Simulation summary

crystal & symmetry & system & method & result \\
\hline
D022 Pd3In & - & +3% [100] uniaxial strain & TASK & density of states within about 0.2 eV of the Fermi level 0.322 states/eV per atom; mean Fermi velocity 7.996 10⁵ m/s \\
Ru2GeSn & P4/mmm, No. 123 & (110) facet, d_slab = 6.5 Å & DFT-PBEsol & density of states within about 0.2 eV of the Fermi level 0.811 states/eV per atom \\